First-principles data

When monoclinic ZrCu2S3 (space group P2_1/m, No. 11) is calculated with r2SCAN+rVV10, the conduction-band effective mass is 0.88 m₀.
When SrMg2Pt (space group R3m) is calculated with SevenNet-l3i5 (machine-learned potential), the formation energy is -0.55 eV per atom.
We ran r2SCAN+U on triclinic BaFe2P2O8 (space group P1, No. 1) (at a temperature of 600 K) and found that its lattice thermal conductivity κL in the a direction is 2.0 W/(m·K), its lattice contribution to the b-axis thermal conductivity is 2.1 W/(m·K) and its lattice thermal conductivity along the c axis is 1.2 W/(m·K).
We ran HSE06 on trigonal BiLiRbF6 (space group P-31c, No. 163) and found that its max abs(m) in Bi atomic spheres is 0.15 Bohr magnetons and its max abs(m) in F atomic spheres is 0.12 Bohr magnetons.
We ran r2SCAN on alpha-V3S and found that its superconducting gap parameter Δ is 0.71 meV, its relative spread of the superconducting gap is 20 %, its superconducting London penetration depth is 130 nm, its coherence length is 28 nm, its electronic heat capacity coefficient renormalised by electron-phonon coupling is 12 mJ/(K² mol of formula units) and its N_↑(EF) + N_↓(EF) is 0.78 per eV per atom.
We ran r2SCAN+U on triclinic Fe11O12 (space group P-1, No. 2) and found that its 1D u_rms(Fe) at 298 K is 0.073 Å and its 1D u_rms(O) at 298 K is 0.077 Å.
When monoclinic La6AsP3S2 (space group C2/m, No. 12) is calculated with r2SCAN+rVV10, the C11 is 177 GPa, the C12 is 29.4 GPa, the C13 is 34.1 GPa, the C22 is 140 GPa, the C23 is 71.4 GPa and the C33 is 133 GPa.
We ran r2SCAN on rhombohedral Na6SeO6 (space group R-3, No. 148) and found that its in-plane (ab) hole effective mass is 16 m₀ and its effective mass of holes in the c direction is 27 m₀.